InGa2N3 (space group #36); HSE06; magnetic moment: 0.00 μB per formula unit
MnPt7Si2 (space group #139); LDA (remark: other calculations of this phase find no net moment); magnetic moment: 4.13 μB per formula unit
LaYSc2O6 (space group #26); PBE0; magnetic moment: 0.00 μB per formula unit
Cd4BeIn2Te8 (space group #119); r²SCAN+rVV10; magnetic moment: 0.00 μB per formula unit
Lu3Pd (space group Pnma); r²SCAN; magnetic moment: 0.5 μB per formula unit
Fe2Mo (space group #194); PBEsol (remark: doubtful); magnetic moment: 1.18 μB per formula unit
Mg2TiVRh4 (space group Fd-3m); PBEsol; magnetic moment: 0.00 μB per formula unit
CrSe2 (space group P-3m1); optB86b-vdW (remark: the magnetic order is undecided); magnetic moment: 2.20 μB per formula unit